- amorphous Se$_{0.55}$Ge$_{0.25}$Te$_{0.2}$: r2SCAN+rVV10 (remark: a learned potential made the glass) ρ 4.43 g/cm3
- Cu$_{4}$AgF$_{8}$ (space group C2/m): r2SCAN mass density 4.45 g/cm3